Calculated properties

Calculations on dmitryivanovite (monocalcium aluminate) with r2SCAN meta-GGA yield a total spin moment per formula unit of 0.00 μB.